Simulation summary

## Cs2UO4 [I4/mmm]
GAM results
unit-cell volume (14 atoms): 303.8 Å³

## Ni$_3$PtS$_6$ [No. 146]
rVV10 results
cell volume (hexagonal axes): 486.2 Å³
number of formula units Z: 3

## Cu$_2$GdHoO$_4$ [No. 164]
r2SCAN meta-GGA results
unit-cell volume: 124.1 Å³
number of formula units Z: 1
volume per atom: 15.51 Å³

## Bi$_2$C$_{15}$O$_{15}$W$_3$ [No. 2]
r2SCAN+rVV10+SOC results
cell volume (Z = 2): 1169 Å³

## LaS$_2$Te$_2$Tl$_2$Y [No. 10]
r2SCAN meta-GGA results
unit cell volume (8 atoms): 263.7 Å³

## LuBiO2Cl2 [P4mm]
r2SCAN meta-GGA results
unit cell volume: 104.5 Å³
number of atoms in the cell: 6

## MgO$_2$Zn [No. 31]
r2SCAN+rVV10 results
cell volume V (8 atoms): 93.95 Å³

## Hf$_3$N$_8$Zr$_5$ [No. 166]
r2SCAN meta-GGA results
unit cell volume (hexagonal axes): 570.7 Å³
number of formula units Z: 3

## As$_2$Cu$_4$Mg [No. 166]
r2SCAN meta-GGA results
volume of the unit cell (hexagonal axes): 310.4 Å³
number of atoms in the cell: 21

## As$_2$N$_2$Zn$_4$Zr [No. 123]
r2SCAN+SOC results
volume of the conventional unit cell: 138.3 Å³
number of formula units Z: 1

## MgNiSi [No. 129]
PET-OMAD-S (machine-learned potential) results
unit cell volume: 89.27 Å³
number of atoms in the cell: 6
volume per atom: 14.88 Å³

## BrInO$_3$Sn [No. 47]
MACE-MPA-0 (machine-learned potential) results
unit cell volume: 99.38 Å³
number of atoms in the cell: 6
volume per atom: 16.56 Å³

## FeS [P4/nmm]
GGA-PBE results
remark: not the ground state
volume of the conventional unit cell: 61.83 Å³
number of atoms in the cell: 4

## Rb₃KH₄ [Pm-3m, no. 221]
r2SCAN meta-GGA results
unit cell volume: 208.5 Å³
number of formula units Z: 1

## Ca$_2$O$_6$TiW [No. 12]
r2SCAN meta-GGA results
unit-cell volume: 231.9 Å³
number of atoms in the cell: 20

## Cu$_2$O$_3$Ti [No. 12]
r2SCAN+U results
unit-cell volume (Z = 4): 341.5 Å³
volume per atom: 14.23 Å³

## Al$_2$BInN$_4$ [No. 156]
PET-MAD-S 1.6 (machine-learned potential) results
unit-cell volume: 84.49 Å³
number of atoms in the cell: 8
volume per atom: 10.56 Å³

## CaSn [No. 63]
PET-OMAD-S (machine-learned potential) results
cell volume V: 234.4 Å³
number of atoms in the cell: 8
volume per atom: 29.30 Å³

## MoNi$_3$Ru$_3$Ti [No. 99]
r2SCAN meta-GGA results
volume of the conventional unit cell (Z = 1): 102.8 Å³

## SbScSe$_2$ [No. 166]
r2SCAN+rVV10 results
unit cell volume (hexagonal axes, Z = 3): 316.4 Å³

## Mg$_2$Pb$_3$S$_5$ [No. 166]
HSE06 hybrid DFT results
unit cell volume (hexagonal axes): 685.6 Å³
number of atoms in the cell: 30

## S$_2$Zr [No. 12]
PET-OMat-S+D3(BJ) (machine-learned potential) results
volume of the unit cell: 395.7 Å³
number of atoms in the cell: 18

## C$_4$HfTi$_5$ [No. 156]
PET-OMat-S (machine-learned potential) results
conventional cell volume: 128.8 Å³
number of formula units Z: 1
volume per atom: 12.88 Å³

## CsYHgSe3 [Cmcm]
HSE06 hybrid DFT results
unit cell volume (24 atoms): 773.0 Å³
volume per atom: 32.21 Å³